crystal, space group, method, result
YMg7Ag5, Imm2, DFT-r2SCAN, mean net atomic charge of Y from Bader analysis 1.48 e; mean net atomic charge of Mg from Bader analysis 1.24 e; mean net atomic charge of Ag from Bader analysis -2.01 e
C8H6AgF6N4P, "Fdd2, orthorhombic", r2SCAN+rVV10, mean net atomic charge of Ag from Bader analysis 0.66 e; mean net atomic charge of C from Bader analysis 0.59 e; mean net atomic charge of P from Bader analysis 3.99 e; mean net atomic charge of N from Bader analysis -1.30 e; mean net atomic charge of H from Bader analysis 0.14 e; mean net atomic charge of F from Bader analysis -0.83 e
Ac3CeCs3Te8, "R-3m, rhombohedral", r2SCAN+rVV10, mean net atomic charge of Cs from Bader analysis 0.78 e; mean net atomic charge of Ce from Bader analysis 1.73 e; mean net atomic charge of Ac from Bader analysis 1.92 e; mean net atomic charge of Te from Bader analysis -1.23 e
AgCeCl6, "C2/m, monoclinic", r2SCAN+rVV10, mean net atomic charge of Ag from Bader analysis 0.83 e; mean net atomic charge of Ce from Bader analysis 2.19 e; mean net atomic charge of Cl from Bader analysis -0.50 e
Sr2RhIrIn4, Amm2, DFT-r2SCAN, mean net atomic charge of Sr from Bader analysis 1.35 e; mean net atomic charge of Rh from Bader analysis -1.20 e; mean net atomic charge of Ir from Bader analysis -1.53 e; mean net atomic charge of In from Bader analysis 0.01 e
Li6PS5At, "Cc, monoclinic", DFT-r2SCAN, mean net atomic charge of Li from Bader analysis 0.89 e; mean net atomic charge of P from Bader analysis 1.59 e; mean net atomic charge of S from Bader analysis -1.21 e; mean net atomic charge of At from Bader analysis -0.86 e
Ir4WTa3, "Pmmm, orthorhombic", DFT-r2SCAN, mean net atomic charge of Ta from Bader analysis 1.39 e; mean net atomic charge of W from Bader analysis 0.66 e; mean net atomic charge of Ir from Bader analysis -1.21 e
Rh3Sc4, "R-3m, rhombohedral", DFT-r2SCAN, mean net atomic charge of Sc from Bader analysis 1.49 e; mean net atomic charge of Rh from Bader analysis -1.99 e
BaLiRbF4, "Cmcm, orthorhombic", DFT-r2SCAN, mean net atomic charge of Rb from Bader analysis 0.88 e; mean net atomic charge of Li from Bader analysis 0.91 e; mean net atomic charge of Ba from Bader analysis 1.70 e; mean net atomic charge of F from Bader analysis -0.87 e
Ca2Pd4Ge3Bi, P-4m2, DFT-r2SCAN, mean net atomic charge of Ca from Bader analysis 1.46 e; mean net atomic charge of Pd from Bader analysis -0.72 e; mean net atomic charge of Ge from Bader analysis -0.04 e; mean net atomic charge of Bi from Bader analysis 0.09 e
NiZr2N, "Cmcm, orthorhombic", DFT-r2SCAN, mean net atomic charge of Zr from Bader analysis 1.57 e; mean net atomic charge of Ni from Bader analysis -1.20 e; mean net atomic charge of N from Bader analysis -1.94 e
In4ZnPd5, "P4/mmm, tetragonal", DFT-r2SCAN, mean net atomic charge of Pd from Bader analysis -0.59 e; mean net atomic charge of Zn from Bader analysis 0.46 e; mean net atomic charge of In from Bader analysis 0.62 e
Zn7Au4Ag, "P-1, triclinic", DFT-r2SCAN, mean net atomic charge of Ag from Bader analysis -0.11 e; mean net atomic charge of Au from Bader analysis -0.68 e; mean net atomic charge of Zn from Bader analysis 0.41 e
Ba2Cu5F14, C2/c, r2SCAN+U, mean net atomic charge of Ba from Bader analysis 1.76 e; mean net atomic charge of Cu from Bader analysis 1.43 e; mean net atomic charge of F from Bader analysis -0.76 e
Hf8C4N, "R-3m, rhombohedral", DFT-r2SCAN, mean net atomic charge of Hf from Bader analysis 1.39 e; mean net atomic charge of C from Bader analysis -2.31 e; mean net atomic charge of N from Bader analysis -1.93 e
AlZnPdTi, "F-43m, cubic", DFT-r2SCAN, mean net atomic charge of Ti from Bader analysis 1.37 e; mean net atomic charge of Pd from Bader analysis -1.93 e; mean net atomic charge of Zn from Bader analysis -0.71 e; mean net atomic charge of Al from Bader analysis 1.27 e
Sc3Si, Pnma, DFT-r2SCAN, mean net atomic charge of Sc from Bader analysis 0.96 e; mean net atomic charge of Si from Bader analysis -2.88 e
ThTeO5, "C2/c, monoclinic", DFT-r2SCAN, mean net atomic charge of Th from Bader analysis 2.88 e; mean net atomic charge of Te from Bader analysis 3.50 e; mean net atomic charge of O from Bader analysis -1.28 e
In2Ni4Ca, "I4/mcm, tetragonal", DFT-r2SCAN, mean net atomic charge of Ca from Bader analysis 1.38 e; mean net atomic charge of Ni from Bader analysis -0.42 e; mean net atomic charge of In from Bader analysis 0.15 e
GaBa2SbO, "P21/m, monoclinic", r2SCAN+rVV10, mean net atomic charge of Ba from Bader analysis 1.35 e; mean net atomic charge of Ga from Bader analysis 0.11 e; mean net atomic charge of Sb from Bader analysis -1.42 e; mean net atomic charge of O from Bader analysis -1.39 e
CH3KN2O, Pbca, r2SCAN+rVV10, mean net atomic charge of K from Bader analysis 0.87 e; mean net atomic charge of C from Bader analysis 1.85 e; mean net atomic charge of O from Bader analysis -1.33 e; mean net atomic charge of N from Bader analysis -1.32 e; mean net atomic charge of H from Bader analysis 0.42 e
Po2Se3S, "C2/m, monoclinic", r2SCAN+rVV10, mean net atomic charge of Po from Bader analysis 1.21 e; mean net atomic charge of Se from Bader analysis -0.56 e; mean net atomic charge of S from Bader analysis -0.73 e
Pd2PbBi, Cm, DFT-r2SCAN, mean net atomic charge of Pd from Bader analysis -0.42 e; mean net atomic charge of Pb from Bader analysis 0.45 e; mean net atomic charge of Bi from Bader analysis 0.39 e
Tl2BaI4, Cmmm, r2SCAN+rVV10, mean net atomic charge of Tl from Bader analysis 0.58 e; mean net atomic charge of Ba from Bader analysis 1.50 e; mean net atomic charge of I from Bader analysis -0.67 e
Rh3Ti4, "R-3, rhombohedral", DFT-r2SCAN, mean net atomic charge of Ti from Bader analysis 1.20 e; mean net atomic charge of Rh from Bader analysis -1.61 e
WO9Se3, "Cc, monoclinic", r2SCAN+rVV10, mean net atomic charge of W from Bader analysis 3.12 e; mean net atomic charge of Se from Bader analysis 2.12 e; mean net atomic charge of O from Bader analysis -1.05 e
CuNaRb4O2Se, "P4/mmm, tetragonal", r2SCAN+rVV10, mean net atomic charge of Rb from Bader analysis 0.76 e; mean net atomic charge of Na from Bader analysis 0.86 e; mean net atomic charge of Cu from Bader analysis 0.32 e; mean net atomic charge of O from Bader analysis -1.36 e; mean net atomic charge of Se from Bader analysis -1.50 e
Sr2MnPt3Ga4, P-4m2, DFT-r2SCAN, mean net atomic charge of Sr from Bader analysis 1.41 e; mean net atomic charge of Mn from Bader analysis 0.48 e; mean net atomic charge of Pt from Bader analysis -1.41 e; mean net atomic charge of Ga from Bader analysis 0.23 e
C16H18Cu3N2O18P4, "P-1, triclinic", r2SCAN+rVV10, mean net atomic charge of N from Bader analysis -1.37 e; mean net atomic charge of H from Bader analysis 0.28 e; mean net atomic charge of Cu from Bader analysis 1.28 e; mean net atomic charge of C from Bader analysis 0.27 e; mean net atomic charge of P from Bader analysis 3.62 e; mean net atomic charge of O from Bader analysis -1.39 e
TaSrCsS4, "P21/m, monoclinic", r2SCAN+rVV10, mean net atomic charge of Cs from Bader analysis 0.84 e; mean net atomic charge of Sr from Bader analysis 1.57 e; mean net atomic charge of Ta from Bader analysis 2.04 e; mean net atomic charge of S from Bader analysis -1.11 e
ScZr2Sn2, P4/mbm, DFT-r2SCAN, mean net atomic charge of Sc from Bader analysis 1.36 e; mean net atomic charge of Zr from Bader analysis 1.03 e; mean net atomic charge of Sn from Bader analysis -1.71 e
NbMnRuAl, F-43m, DFT-r2SCAN, mean net atomic charge of Nb from Bader analysis 0.90 e; mean net atomic charge of Mn from Bader analysis -0.02 e; mean net atomic charge of Ru from Bader analysis -2.14 e; mean net atomic charge of Al from Bader analysis 1.26 e